When WC-type NbN (under biaxial strain of +1% in the (11-20) plane) is calculated with PET-OMAD-S (machine-learned potential) (remark: without LO-TO splitting), the highest-frequency Γ mode without LO–TO splitting is 520 1/cm.